Crystal, Symmetry, Functional, Single-crystal elastic constant C44 [GPa], Poisson's ratio ν_H in the Hill approximation, Longitudinal sound velocity v_l (polycrystalline) [km/s], Isotropic aggregate V_S [km/s], Θ_D (elastic) [K]
tetragonal Zr₂PtIr₃Si₄, P-4m2, PET-OMat-S (machine-learned potential), 59.55, 0.365, 5.028, 2.318, 308.2
rhombohedral CsInS₂, R-3m, PET-OMAD-S (machine-learned potential), 21.80, 0.304, 3.870, 2.053, 230.1